| Crystal | Space group | Method | Result |
|---|---|---|---|
| F10NbSb | P-1 | r²SCAN+rVV10 | rms displacement along one axis at 0 K (Nb) 0.043 Å; rms displacement along one axis at 0 K (Sb) 0.040 Å; rms displacement along one axis at 0 K (F) 0.072 Å |
| Sr7Al10 | R-3m | r²SCAN | unscreened plasma energy of free electrons 2.03 eV; least unscreened plasma energy over polarisations 1.80 eV; lowest plasmon 11.39 eV; plasmonic quality −ε1/ε2 at 633 nm 0.03; sunlight absorbed by an opaque piece 44 %; daylight through a 10 nm film 26 % |
| MgZn2Mn3O8 | P1 | HSE | calculated band gap 2.40 eV |
| BiMgMn2O6 | R3 | HSE | calculated gap of one spin 3.73 eV |